Calculated properties

## Li3Lu3Te2O12 (space group P1)
DFT-HSE06 results
unit cell volume: 226.2 Å³
number of atoms in the cell: 20
volume per atom: 11.31 Å³

## Co6ZnGeC2 (space group P4/mmm)
MACE-MPA-0 (machine-learned potential) results
volume of the conventional unit cell: 104.0 Å³
number of formula units Z: 1
volume per atom: 10.40 Å³

## bismuth arsenide (space group Pnma)
DFT-r2SCAN results
volume of the unit cell (Z = 4): 237.4 Å³

## β-RuP4 (space group P-1)
HSE06+D3 results
unit cell volume: 222.9 Å³
number of atoms in the cell: 15
volume per atom: 14.86 Å³

## CoNiAs (space group F-43m)
PET-OMat-S (machine-learned potential) results
unit-cell volume (12 atoms): 158.9 Å³

## Na6LaSb3 (space group R-3m)
DFT-HSE06 results
volume of the unit cell (hexagonal axes, 30 atoms): 815.4 Å³

## Zr7TiNi8BAs7 (space group Cm)
DFT-r2SCAN results
unit-cell volume: 709.0 Å³
number of formula units Z: 2

## B8C4SeS3 (space group C2)
DFT-PBEsol results
unit cell volume: 286.9 Å³
number of formula units Z: 2